DFT results

At the r2SCAN meta-GGA level, MgZn3S2Se2 (space group R3m) shows a cell volume (hexagonal axes, 24 atoms) of 525.7 Å³.